DFT-r2SCAN predicts that Y2Ti3O9 [Pnma] has a D_calc of 4.63 g/cm³, an energy above the lowest-energy combination of other phases of 31 meV/atom and a cohesive energy of the solid of 6.97 eV atom⁻¹.
r2SCAN+rVV10 predicts that C7H7ClCoN2O4 [C2/c] has a D_calc of 2.08 g/cm³.